Simulation summary

1. CuAuGa2Te4 [No. 7], temperature: 900, bands: hse06, carriers: holes, doping: 19: derived from AMSET without the carriers' screening of phonons (r2SCAN's bands fitted to HSE06's, with spin-orbit coupling), and from the phonons' Boltzmann equation (r2SCAN) peak p-type ZT at 900 K with the lattice thermal conductivity scaled from 300 K 2.36